Calculated properties

Formula & Space group & Method & Result \\
\hline
MgCd2Se2Te & Imm2 & r²SCAN & unit cell volume 361.7 Å³; number of atoms in the cell 12; volume per atom 30.14 Å³ \\
KNa2CrH6 & P21/c & r²SCAN & unit cell volume (Z = 2) 256.6 Å³ \\
Ba3N2 & P-3m1 & r2SCAN+rVV10 & unit cell volume 144.7 Å³; number of formula units Z 1 \\
Ga3Al3N4As2 & Pmm2 & PET-MAD-S 1.6 (machine-learned potential) & unit cell volume 168.9 Å³; number of formula units Z 1 \\
MgGaAlSe3Te & P1 & GGA-PBEsol & unit cell volume (7 atoms) 186.6 Å³ \\
CdCr2Te4 & Fd-3m & GGA-PBEsol & unit cell volume 1514 Å³; number of atoms in the cell 56 \\
HfN & P63mc & GGA-PBEsol & unit cell volume 58.14 Å³; number of formula units Z 2 \\
InTaO4 & Cmcm & r²SCAN & unit cell volume 354.8 Å³; number of formula units Z 4 \\
Li2Ga2Se3Te & C2 & r²SCAN & unit cell volume 398.4 Å³; number of formula units Z 2 \\
CuNiSn4 & R-3m & r2SCAN+rVV10 & unit cell volume (hexagonal axes, Z = 3) 373.4 Å³ \\
Cu2ZnGeTe2S2 & Pmn21 & r²SCAN & unit cell volume (Z = 2) 361.9 Å³ \\
MoGeBi & Ama2 & r2SCAN+rVV10 & unit cell volume 3360 Å³; number of formula units Z 52 \\
HfTaCSi & R3m & r²SCAN & unit cell volume (hexagonal axes, 12 atoms) 176.3 Å³ \\
BeTl2PbTe4 & Fmm2 & r²SCAN & unit cell volume 3081 Å³; number of formula units Z 12 \\
LaRu2Zn2C & P4/mmm & GGA-PBEsol & unit cell volume (6 atoms) 92.60 Å³; volume per atom 15.43 Å³ \\
Nb2CrCN2 & Pm & PET-OMat-S (machine-learned potential) & unit cell volume (Z = 1) 61.92 Å³ \\
wurtzite GaAs & - & PET-OMAD-S (machine-learned potential) & unit cell volume 90.87 Å³; number of atoms in the cell 4 \\
Ti3ZnO & Cmcm & r2SCAN+rVV10 & unit cell volume (Z = 4) 265.6 Å³ \\
Ir5Si3 & Pbam & MS2 & unit cell volume (Z = 2) 213.8 Å³; volume per atom 13.36 Å³ \\
AgAlO2 & P42/mcm & r²SCAN & unit cell volume (8 atoms) 114.6 Å³ \\
Ba8Sr8Ca8Mo7TeO48 & F-43m & r²SCAN & unit cell volume 4608 Å³; number of formula units Z 4 \\
Ta13Nb2Tl & P4/nmm & r²SCAN & unit cell volume 595.2 Å³; number of formula units Z 2 \\
La2CuTe4 & P21 & r2SCAN+rVV10 & unit cell volume (14 atoms) 423.4 Å³; volume per atom 30.24 Å³ \\
Ba3ScBi3 & Cmce & r2SCAN+rVV10 & unit cell volume (56 atoms) 2363 Å³ \\